Q: What does hybrid DFT (HSE06) give for SrIrO3 [Cmcm]?
A: The volume of the unit cell is 244.1 Å³ and the number of formula units Z is 4.

Task: estimate the MS-PBEl result for MgYLa2O [P4/mmm].
Answer: volume of the unit cell 128.1 Å³ and number of atoms in the cell 5